DFT results

formula  space group  theory  absorption cross section per unit volume of a small sphere in water from 400 to 700 nm [μm²/μm³]  absorption cross section per unit volume of a small sphere in water from 700 to 1350 nm [μm²/μm³]
Rh$_2$IrGa$_4$  Cmmm, #65  r2SCAN meta-GGA  18  6.8
Ca$_8$AsP$_5$  I$\bar{4}$, #82  r2SCAN meta-GGA  2.6  16
Hf$_3$ZnAl$_2$  P4/mmm, #123  r2SCAN meta-GGA  16  6.2
PtBi2Te  Pnma  r²SCAN+rVV10  11  3.3
Ni$_4$AuSe$_8$  F$\bar{4}$3m, #216  r2SCAN meta-GGA  22  6.1
La$_2$Ni$_3$ZnP$_4$  P$\bar{4}$m2, #115  r2SCAN meta-GGA  14  6.6
Y$_3$Ni$_7$As$_4$  C2/m, #12  r2SCAN meta-GGA  15  6.6
Pa7Te  Fm-3m  r2SCAN meta-GGA  9.1  2.6